DFT results

NbPSe (Immm) by r²SCAN, for the best-conducting or the mean polarisation (remark: above a zero of ε1 at 0.72 eV that is too damped to count) => energy of the lowest-lying plasmon mode for the most conducting or the mean polarization 20.82 eV
Ti₂Y₂Ge₂N (I4/mmm) by DFT-r2SCAN => abs. cross section per particle volume (small sphere in water, 400–700 nm) 16 μm²/μm³, abs. cross section per particle volume (small sphere in water, 700–1350 nm) 5.6 μm²/μm³
ordered Mg₀.₄Cd₀.₄Zn₀.₂S (P1), P1 site ordering, fraction of unlike pairs = 50% by DFT-HSE06 => enthalpy of formation -1.10 eV atom⁻¹
AlIr₄B₃ (Pmmm) by DFT-r2SCAN => resistivity–mean free path product along the worst axis 29.1 ×10⁻¹⁶ Ω m²
BiLa₄As₂P (P2/m) by r²SCAN+rVV10 => cell volume per atom 30.6 Å^3/atom
Rh₂FeRbO₆ (R3̄) by r²SCAN+U => enthalpy of formation -1.28 eV atom⁻¹
VFe₃Se₄ (P4̄), at 300 kelvin by DFT-r2SCAN => intragrain lattice thermal conductivity along a for a grain size of 100 nm 2.9 W/m·K, intragrain lattice thermal conductivity along b for a grain size of 100 nm 2.9 W/m·K, κL along c in a single 100 nm grain 3.2 W/m·K
BaPdNiSi (R3m) by DFT-PBEsol => lowest ω_opt(Γ) (< 0 if imaginary) 60.00 1/cm, phonon contribution to the basal-plane electrical resistivity at 300 K 13.04 uOhm cm, ρc (phonon-limited, 300 K) 107.2 uOhm cm, electron-phonon mass enhancement parameter λ 0.465, electron mean free path at 300 K 5.865 nm
HfZn (Pm-3m) by DFT-r2SCAN => crystallographic density Dx 11.48 g/cm3, energy above the convex hull of competing phases 11 meV per atom, cohesive energy (E_coh) 4.15 eV atom⁻¹, total density of states (TDOS) at EF 0.23 per eV per atom
(101)-oriented Cr₂ThGe₂ surface (I4/mmm), top layer a half-occupied layer of Th, then Cr by DFT-r2SCAN => shift of the outer Th atoms toward the vacuum, relative to the slab midplane -0.34 Å
SnAlZr₆ (P6̄m2) by DFT-r2SCAN => modulus of rigidity (G) 31.7 GPa, Young's modulus (Y) 86.4 GPa, transverse contraction ratio 0.36, crystallographic density Dx 6.62 g/cm3, modulus of hydrostatic compression 104 GPa, universal anisotropic index 2.4
thortveitite-type magnesium pyroarsenate, electrons in the conduction band by HSE06 + spin-orbit coupling => S (300 K, doping 1e+18 cm⁻³) -380 uV/K, S (300 K, doping 1e+19 cm⁻³) -191 uV/K, S (300 K, doping 1e+20 cm⁻³) -58 uV/K
NaAu2 (Fd-3m) by DFT-r2SCAN => free-carrier plasma frequency 5.79 eV, r.m.s. Fermi speed 10.3 ×10⁵ m/s, λ × ρ0 15.3 ×10⁻¹⁶ Ω m²
dehydroxylated pyrophyllite (Al2Si4O11) (P-1), B on Si's site, site 2i at 0.23 0.51 0.7, in the growth that favours it most by r²SCAN+rVV10 with HSE06 band edges (remark: further charges may be stable) => defect formation energy at the valence band maximum (q = 0) 1.14 eV, defect formation energy at the valence band maximum (q = -1) 3.26 eV
a-Si-Sr-Sc-O (cation ratio Si:Sr:Sc = 48:32:20) by a learned potential => dens. 3.394 g/cm3, atomic density (N) 69.575 atoms/nm³, mean coordination number (CN) of cations 5.358
Ti₃Ba₃O₈ (C2/m) by DFT-r2SCAN (remark: the magnetic order is undecided) => largest atomic magnetic moment 0.41 Bohr magnetons, magnetization 0.12 T, absolute DOS spin polarization at EF 95 %, E(lowest non-FM order) − E(FM) 3 meV per magnetic atom
InNa₅O₄ (Pmmn) by DFT-r2SCAN => band gap pressure coefficient 40.6 meV/GPa, calculated bandgap volume deformation potential αV -2.26 eV, calculated logarithmic volume derivative of the minimum direct bandgap -2.42 eV, modulus of hydrostatic compression 55.7 GPa
MnCsF₄ (P4/n) by r²SCAN + spin-orbit coupling => Mn orbital moment for magnetization along the a axis -0.016 Bohr magnetons
Tl2HgSnSe4 (I-42m) by r²SCAN+rVV10 => electron mass m* in the basal (ab) plane 0.30 m₀, effective electron mass in the c direction 0.21 m₀
GaCu₇Si₂ (I4/mmm) by DFT-r2SCAN => CIELAB lightness L* 92, redness (a*) -8, b* value 45, C* (CIELAB color) 46
GaSb/In₀.₇₅Al₀.₂₅As₀.₅Sb₀.₅ heterojunction (substrate: InP₀.₆₈₇₅Sb₀.₃₁₂₅(001)) by HSE06 + spin-orbit coupling => electron barrier from GaSb into In₀.₇₅Al₀.₂₅As₀.₅Sb₀.₅ -0.339 eV, hole barrier from GaSb into In₀.₇₅Al₀.₂₅As₀.₅Sb₀.₅ 0.288 eV, calculated energy gap of GaSb 0.610 eV, calculated energy gap of In₀.₇₅Al₀.₂₅As₀.₅Sb₀.₅ 0.560 eV
Ni₂PdWGe₂ (P4mm) by rMS-RPBEl (remark: doubtful: it includes the strain energy of another functional's geometry) => enthalpy of formation -0.17 eV atom⁻¹
(110)-oriented BaAs₃ surface (C2/m), top layer As, then Ba by r²SCAN+rVV10 => E_vac − EF 3.55 eV
YbAlO3 (Pnma) by DFT-r2SCAN => m*h,∥c 4.8 m₀, hole effective mass along the a axis 11 m₀, effective mass of holes in the b direction 15 m₀
Bi₂Si₃O₉ (P6₃/m), neutral V_O, 12i site at (0.08, 0.66, 0.61), O-rich conditions by DFT-r2SCAN => unrelaxed formation energy E_f 5.54 eV, change in total magnetic moment 0.0 Bohr magnetons
MgFeCr4O8 (F-43m) by HSE06, on the structure from r²SCAN+U, of the electrons alone, at long wavelengths => birefringence magnitude 0.075, refraction index 2.099
C₂₆H₃₄N₈NiO₆S₂ (P1̄) by DFT-HSE06 => calculated electronic band gap 2.82 eV
antimony trisulfide (C2/m), Te_Sb, 4i site, fractional coordinates 0.01, 0, 0.29, growth regime where this defect forms most readily by r²SCAN+rVV10 with HSE06 band edges => E_form (EF at midgap) 0.74 eV
WCuSi (Pnma) by DFT-r2SCAN => magnetic moment 0.00 μB/atom
Au₂BaGe₂ (I4/mmm) by DFT-r2SCAN => total DOS at the Fermi energy calculated with SOC 0.49 per eV per atom
barium tellurite (P2₁/m), V_O, on the 2e position, fractional coordinates 0.85, 0.25, 0.89 by DD-RSH-CAM (remark: further charges may be stable) => (0/+2) level relative to the valence band maximum 2.86 eV, (0/+2) level's depth below the conduction band minimum 2.22 eV, (-1/0) level relative to the valence band maximum 4.61 eV, (-1/0) level's depth below the conduction band minimum 0.48 eV
(100)-oriented Ga₅CoSm surface (P4/mmm), top layer SmCoGa₂, then 3 Ga by DFT-r2SCAN => E_vac − EF 3.94 eV